DFT results

ScCoRh2C [P4/mmm] / r2SCAN / net spin moment: 0.00 μB per atom
dimagnesium silicate [#62] / HSE06 / calculated bandgap: 6.01 eV; vs observed: band gap = 8.8 eV (forsterite)
HgCu₂GeTe₂S₂ [#42] / r2SCAN / Pugh ratio (K/G): 2.68 / longitudinal wave velocity: 3.75 km s⁻¹ / sound velocity vT (shear mode): 1.87 km s⁻¹ / average acoustic velocity: 2.10 km s⁻¹ / TD: 216 K / minimal lattice thermal conductivity (k_min): 0.50 W/(m·K)
Pt₂YGe₂ [#129] / r2SCAN (remark: has imaginary modes) / softest phonon mode frequency (negative if unstable): -41 cm-1 / highest phonon frequency ω_max: 259 cm-1
Ag2Al2SnS6 [C2/m] / r2SCAN / hull distance: 69 meV per atom / cohesion energy: 3.81 eV per atom / mass per unit volume: 3.98 g/cc / spin-orbit-corrected formation energy per atom: -0.726 eV per atom
RuPN [#31] / r2SCAN / mass per unit volume: 7.019 g/cc / mean nearest-neighbour (NN) spacing: 1.824 angstrom / a: 2.800 angstrom / cell length b: 4.546 angstrom / unit-cell edge length c: 5.429 angstrom / average N nearest-neighbor distance: 1.693 angstrom
Cu₂SCl [#115] / r2SCAN / minimum plasma frequency over polarization directions: 1.86 eV / second-highest principal plasma energy divided by the highest: 1 / flat-surface solar absorptance: 61 % / localised surface plasmon Q factor (−ε1/ε2) for 555 nm light: 0.00 / R at 555 nm: 13 %
AlCoCuSe₄ [#91], at 300 K / r2SCAN (remark: metallic, and in good metals electrons carry most of the heat; the lattice part leaves out scattering by electrons, so may be too high) / lattice thermal conductivity κL: 7.7 W/(m·K) / lattice thermal conductivity κ_pure of isotopically pure material: 7.8 W/(m·K) / polycrystalline lattice thermal conductivity (100 nm grain size): 3.8 W/(m·K) / lattice thermal diffusivity (D_lat): 3.8 mm²/s / heat capacity at constant volume (Cv): 2.03 MJ/(m³ K) / anharmonic phonon linewidth as a percentage of phonon frequency (weighted by heat capacity): 1.0